## B3 Fe8 Si2 (Pmmn)
r²SCAN results
plasma energy: 2.71 eV
root-mean-square Fermi velocity: 2.48 ×10⁵ m/s
ρ0λ product: 20.1 ×10⁻¹⁶ Ω m²
lowest plasma frequency ωp: 2.48 eV
plasma frequency along the direction where it is highest: 2.99 eV
resistivity–mean free path product along the best axis: 13.9 ×10⁻¹⁶ Ω m²

## Ba2HfO4 (Pbam)
r²SCAN results
remark: has imaginary modes; without LO-TO splitting
highest Γ-point phonon frequency: 625 cm-1

## Ni5 Si1 Te2 (I4/mmm)
r2SCAN+rVV10 results
mean atomic volume: 15.6 Å3/atom

## YZnF5 (C2/c)
HSE results
computed lowest direct bandgap: 7.71 eV
computed energy gap including spin-orbit interaction: 7.71 eV

## ordered Mg0.75Hg0.25Te (P-43m)
GGA-PBEsol results
signed birefringence (nε − nω): 0.000

## KTlRhF6 (P312)
r2SCAN shifted to the HSE06 gap results
energy at which direct absorption first reaches 10 per micrometre: 1.02 eV

## Bi1 Gd3 O14 Ru4 (R-3m)
r²SCAN results
mn* parallel to the (001) plane: 2.7 m0
me*[001]: 1.8 m0

## Al1 Mn2 Ni5 (Fmmm)
r²SCAN results
density of states at the Fermi level: 0.72 per eV per atom

## Cd2 N1 Sc1 (R-3m)
PET-MAD-S 1.6 (machine-learned potential) results
mean atomic volume: 18.2 Å3/atom

## La3BO3N2 (Pnma), Si on B's site, in the growth that favours it most
r2SCAN with HSE06 band edges results
E_form at the VBM (q = +1): -0.16 eV

## Ba5In4Sb6 (Pmmn)
r2SCAN+rVV10 results
remark: without LO-TO splitting
highest Γ-point phonon frequency: 184 cm-1

## Al3 Ce1 Ni1 Si1 (Cm)
PET-OMat-S (machine-learned potential) results
mean atomic volume: 17.1 Å3/atom

## Ba5Cd2As4O2 (C2/m)
r2SCAN+rVV10 results
energy above hull (E_hull): 0.0 meV per atom
cohesive energy per atom: 4.07 eV per atom
ρ_calc: 6.04 g/cm³

## a-W0.25O0.75, H incorporated on the O site, mean over sites
HSE results
remark: this method missed its lab check; a learned potential made the glass
vertical (Franck–Condon) 0 → +1 transition level above the VBM: 2.29 eV
vertical CTL (0 → +1) depth from the CBM: 1.47 eV

## Ca2Al2Sn2O9 (Pbcn)
r²SCAN results
hole effective mass along [100]: 3.8 m0
effective mass of holes in the b direction: 6.0 m0
effective hole mass along the crystallographic c axis: 13 m0

## Cs4 Li1 O2 Rb1 Se1 (P4/mmm)
SevenNet-l3i5 (machine-learned potential) results
VRH shear modulus G: 7.04 GPa
VRH Young's modulus: 18.74 GPa
second-order elastic constant C11: 31.78 GPa
second-order elastic constant C12: 11.01 GPa
second-order elastic constant C13: 13.33 GPa
second-order elastic constant C33: 27.93 GPa